At the r²SCAN level, BaMgZn2Ga in Imm2 shows an imaginary part of the interband dielectric function at 0.5 eV of 46, an imaginary part of the interband dielectric function at 0.75 eV of 35, an imaginary part of the interband dielectric function at 1 eV of 32, an imaginary part of the interband dielectric function at 1.25 eV of 26, an imaginary part of the interband dielectric function at 1.5 eV of 17 and an imaginary part of the interband dielectric function at 2 eV of 17.

At the TASK level, DyVO4 in I41/amd shows a largest atomic spin magnetic moment of 4.827 μ_B. In the lab, it shows an ordered moment of 9 μB (for Dy, 1.85 K).

According to r²SCAN, tetragonal NiCuGa4 in P4/mmm has a photon-energy span of the hyperbolic band of 0.00 eV, a C*ab of 16, a lightness index L* of 77, a CIE a* of 9, a CIE b* of -13 and a smallest principal value of ħω_p of 7.91 eV.

According to r2SCAN-L, cubic Pt4Al7Sn in P-43m has an enthalpy of mixing ΔH_mix from the Fm-3m end members PtSn2 and PtAl2 of 20.55 meV per atom.

At the PBEsol level, rhombohedral ZnAlAsS in R3m (biaxial ε∥ = +1%, (10-10) plane) shows a lowest ω_opt(Γ) (< 0 if imaginary) of 69.81 cm⁻¹.

According to HSE06, the (10-1) surface of α-SnF2 in C2/c (ending in F over Sn, from the bulk band edges) has a surface electron affinity χ of 1.87 eV.

At the r²SCAN level, Sn2TaNbSe4 in P-6m2 shows a bulk resistivity times mean free path along the axis where the product is largest of 102 ×10⁻¹⁶ Ω m².

According to r2SCAN+rVV10 shifted to the HSE06 gap, tetragonal NH4AlBr4 in I4_1/a has a refractive index perpendicular to the c axis at 589 nm of 1.75 and a refractive index at 589 nm for light polarized along c of 1.73.

At the r2SCAN + SOC level, conduction-band electrons in monoclinic Tl2CO3 in C2/m shows a highest power factor normalised by the relaxation time at 300 K with a Seebeck coefficient of magnitude no less than 100 microvolts per K of 7.2 ×10¹⁰ W/(m K² s) and a highest power factor normalised by the relaxation time at 600 K with a Seebeck coefficient of magnitude no less than 100 microvolts per K of 24 ×10¹⁰ W/(m K² s).

According to r²SCAN, rhombohedral BaNiCuGe in R3m has an intraband plasma frequency of 3.92 eV, an rms band velocity at the Fermi level of 5.50 ×10⁵ m/s, an electrical resistivity times electron MFP of 19.6 ×10⁻¹⁶ Ω m², a plasma frequency along the direction where it is lowest of 1.34 eV, a max. plasma freq. of 4.71 eV and a resistivity–mean free path product along the best axis of 14.2 ×10⁻¹⁶ Ω m².

At the r²SCAN level, Tb3Zn11 in Immm shows an energy width ΔE of the hyperbolic window of 0.00 eV and an average interband ε₂ between 800 and 2500 nm of 40.

According to HSE06, the (110) surface of RuRh4Al5 in P4/mmm (6.3 Å film) (remark: doubtful: it includes the strain energy of another functional's geometry) has a surface energy of 2.28 J/m^2.

At the r2SCAN+rVV10 level, monoclinic K2ErPuTe4 in P2/m shows an average electron effective mass of 11.00 m0.

According to r²SCAN, hexagonal KSi2O3N in P6_322 has a size of the N NMR quadrupolar coupling CQ of 1.71 MHz and a highest NQR transition frequency for N of 1.28 MHz.

According to r²SCAN, tetragonal TiFe6Al in P4/mmm has an occupation n_3d per Ti atom of 3.0, an occupied Ti 3d band center relative to the Fermi level of -2.34 eV, an occupation n_3d per Fe atom of 6.8, an occupied Fe 3d band center relative to the Fermi level of -2.67 eV, an occupation n_3p per Al atom of 2.6 and an occupied Al 3p band center relative to the Fermi level of -4.05 eV.

At the r²SCAN level, Cu4AuZn in P6/mmm shows a bulk resistivity times mean free path along the axis where the product is largest of 8.49 ×10⁻¹⁶ Ω m².

According to MS0, a neutral Ga-on-Hf antisite in Hf3Co2Ga4 in P3 (27-atom cell, from the pure elements) (remark: doubtful: it includes the strain energy of another functional's geometry) has a formation enthalpy of 1.89 eV.

According to r2SCAN+U, rhombohedral AgFe(CO3)2 in R-3 (at a temperature of 300 K) has a median speed of the phonons responsible for heat conduction along the hardest heat-flow direction of 1.7 km/s and a median lifetime of phonons carrying heat along the worst-conducting direction of 11 ps.

At the r²SCAN level, orthorhombic BaMg2Ag in Cmcm shows a real part of the dielectric function at 633 nm of -2.7 and an imaginary permittivity ε″ at 633 nm of 16.

According to HSE06, tetragonal Na2IrF6 in P4_2/mnm has a theoretical band gap Eg of 2.10 eV.

According to HSE06, orthorhombic Rb4LiPu3O12 in Fmm2 has a theoretical band gap Eg of 2.30 eV.

According to r2SCAN+rVV10, monoclinic K2TlInCl4 in P2/m has a nearest-neighbour bond length d(K–Cl) of 3.10 Å, a nearest-neighbour bond length d(In–Cl) of 3.19 Å and a nearest-neighbour bond length d(Tl–Cl) of 3.20 Å.

At the r2SCAN+U shifted to the HSE06 gap level, trigonal Ta2MoO6 in P-31m shows a theoretical absorption threshold measured from the band-gap energy of 0.38 eV, a direct absorption edge (α = 10 μm⁻¹) of 1.48 eV, an absorption coefficient at 589 nm from direct transitions of 9.2 per μm and an ideal solar conversion efficiency of a 0.5 micron thick PV cell without phonon-assisted absorption of 19.8 %.

According to PET-OMAD-S (machine-learned potential), rhombohedral MgSc2HfO6 in R-3 has an average volume per atom of 12.0 Å^3/atom.

At the HSE06 level, the Fe_{i} defect in melt-quenched amorphous O-Hf (33.3 at.% Hf, balance O) (averaged over sites) (remark: this method missed its lab check; a learned potential made the glass) shows a vertical charge transition level above the VBM, charge +2 to +1 of 5.00 eV, a vertical charge transition level below the CBM, charge +2 to +1 of 0.66 eV, a vertical charge transition level above the VBM, charge +1 to +2 of 2.64 eV, a vertical charge transition level below the CBM, charge +1 to +2 of 3.01 eV, a vertical charge transition level above the VBM, charge 0 to +1 of 3.57 eV and a vertical charge transition level below the CBM, charge 0 to +1 of 2.09 eV.

According to r2SCAN+rVV10, 1L-In2Se3-tet/1L-PbBi2Te4 has an E_bind of 12.58 meV Å⁻² and an interlayer distance of 3.584 Å.

At the r2SCAN with HSE06's shift level, melt-quenched amorphous Se0.56As0.31Ge0.13 (remark: a learned potential made the glass; this method failed a lab check: Tauc gap, between like materials) shows a theoretical Tauc gap energy ET of 1.53 eV.

At the r²SCAN level, tetragonal Ta2VMo in P4/mmm shows an average volume per atom of 16.4 Å^3/atom.

At the BEEF-vdW level, rhombohedral AlB in R-3m shows an average volume per atom of 10.7 Å^3/atom.

At the r2SCAN with HSE06 band edges level, the Fe_{Mg} defect in orthorhombic Mg2GaSbN4 in Pmn2_1 shows a zero-phonon line for hole capture in charge state 0 of 2.24 eV, a lattice relaxation energy for hole capture by the 0 charge state of 0.36 eV, a mean phonon energy of the q → q + 1 hole-capture transition with q = 0 of 72 meV, a lower bound to the Huang-Rhys S factor for hole capture at a centre in charge state 0 of 5.0 and an Eem (radiative h⁺ capture, initial charge 0) of 1.89 eV.

At the r²SCAN level, rhombohedral SrTiF6 in R-3 shows a high-frequency dielectric constant ε∞ of 2.13, a lattice contribution to the static dielectric constant of 4.22, a refractive index (RI) of 1.46, a birefringence Δn of 0.012, a reflectance R (hν < Eg) of 0.035 and an optical polarizability of 8.86 Å³ per formula unit.

According to HSE06, Cr migration by the interstitial mechanism in ZnTe in F-43m (zinc-blende, charge 0, unpaired electrons: 4) (remark: The search reached its limit of time before it had tried every likely hop, so a lower path is likelier than usual; In r2SCAN, at the highest saddle, a mostly filled level lies 0.15 eV above the host's conduction edge, so with that method's gap the defect may not hold this charge there; The lowest form's or the saddle's largest moves, in the smaller cell and then in HSE06, add up to over 0.8 Å, so HSE06's value is less sure) has an energy barrier for three-dimensional migration of 0.84 eV.